DFT results

Crystal; Symmetry; Case; Functional; Surface ionization potential [eV]
Hf3 O8 Si1; I4̄2m, tetragonal; (001) facet, 2 O termination above 2 Hf, from the bulk band edges; DFT-r2SCAN; 8.1
Cr1 K1 Li1 O4; I4̄, tetragonal; (100) facet, 13.8 Å film; HSE12s; 8.0
Mg1 Se4 Zn3; I4̄2m, tetragonal; (102) facet; DFT-r2SCAN; 6.1
Gd2S3-type Y₂O₃; -; (100) facet, O termination above 2 O, from the bulk band edges; DFT-r2SCAN; 6.4